DFT results

Q: What does r2SCAN+rVV10 give for orthorhombic Cs2RhOCl5 [No. 63]?
A: The ⟨μ_spin(Rh)⟩ including induced moments is 2 Bohr magnetons.

Q: What does r2SCAN+rVV10 give for tetragonal Ba2RhSbN [No. 123]?
A: The modulus of the nitrogen nuclear quadrupole coupling e²Qq/h is 3.16 MHz and the highest-frequency N NQR line is 2.37 MHz.

Task: estimate the DFT-r2SCAN result for orthorhombic AuCrGeSe3 [No. 63].
Answer: electron effective mass 1.70 m_0

Task: estimate the DFT-PBEsol result for Sc3Hf2ZrNi6 [C2/m].
Answer: volume per atom 15 A^3/atom